Calculated properties

[DFT (r2SCAN)] tetragonal MoPd9Zn2 in P4/mmm, No. 123: absorption cross section per unit volume of a small sphere in water from 400 to 700 nm = 11 μm²/μm³, absorption cross section per unit volume of a small sphere in water from 700 to 1350 nm = 2.9 μm²/μm³